Calculated properties

SevenNet-0+D3(BJ) (machine-learned potential) gives yttrium disulfide (YS2) (P-1) a cell volume V (Z = 2) of 135.7 Å³.